First-principles data

- Ti2NbAl3 [No. 187]: DFT (r2SCAN) product of resistivity and electron mean free path along the c direction 21.66 10⁻¹⁶ Ω m²
- BaLa2Se3 [P-3m1]: DFT (r2SCAN) product of resistivity and electron mean free path along the c direction 48.67 10⁻¹⁶ Ω m²
- Ca2Ag3Sn [No. 166]: DFT-PBEsol product of resistivity and electron mean free path along the c direction 12.07 10⁻¹⁶ Ω m²